compound, space group, theory, enthalpy of formation [eV per atom]
Y2ZrGeSe6, "Fdd2, orthorhombic", HSE06+D3, -1.55